Computed values

r²SCAN+rVV10 gives tetragonal La4Zn3Bi8 (space group I-42m) an avg. Bader vol. (La) of 24.2 Å3, an avg. Bader vol. (Zn) of 18.0 Å3 and an avg. Bader vol. (Bi) of 35.7 Å3. r²SCAN+rVV10 gives monoclinic C12H8BrFO (space group Cc) a modulus of the bromine nuclear quadrupole coupling e²Qq/h of 547 MHz, a highest-frequency Br NQR line of 274 MHz, an EFG tensor eigenvalue Vzz for F of 27.6 ×10²¹ V/m² and a fluorine electric field gradient (EFG) asymmetry parameter of 0.16. derived from AMSET without the carriers' screening of phonons (r²SCAN's bands fitted to HSE06's, with spin-orbit coupling), and from the phonons' Boltzmann equation (r²SCAN) predicts that monoclinic Cu2Ga2Te3S (space group C2) has a maximum p-type thermoelectric figure of merit at 600 K (κL scaled from 300 K) of 0.337. PET-MAD-S 1.6+D3(BJ) (machine-learned potential) gives trigonal Hg3Be5S7Se (space group P3m1) (+1.6% biaxial strain in the (10-10) plane) a strain energy per atom of 4.422 meV/atom and an avg. in-plane stress (+ = tension) of 2.421 GPa. HSE06 gives holes in HoBi (space group Fm-3m) a maximum power factor per unit relaxation time (PF/τ) at room temperature of 0.23 ×10¹⁰ W/(m K² s), a maximum power factor per unit relaxation time (PF/τ) at 600 K of 0.91 ×10¹⁰ W/(m K² s) and a maximum power factor per unit relaxation time (PF/τ) at 900 K of 1.9 ×10¹⁰ W/(m K² s). r²SCAN gives hexagonal Rh2BiSb (space group P-6m2) an EFG tensor eigenvalue Vzz for Sb of 8.19 ×10²¹ V/m², an antimony electric field gradient (EFG) asymmetry parameter of 0.00, a modulus of the antimony nuclear quadrupole coupling e²Qq/h of 108 MHz and a highest-frequency Sb NQR line of 32.3 MHz. r²SCAN gives scandium replacing hafnium (ScHf) in tetragonal HfTiCu3 (space group P4/nmm) (1 in 8) a substitutional energy of -0.40 eV. r²SCAN+U gives LiInWF6 (space group C2/c) (remark: Some of its fitted couplings may be false, so none of these values can be relied on) a Curie temperature (Tc) of 0.64 K, a T_MFA of 0.92 K, a θCW of 0.92 K, a spin-wave bandwidth of 0.38 meV, a spin wave stiffness parameter Dsw of 1.0 meV Å² and an exchange stiffness parameter of 0.01 pJ/m.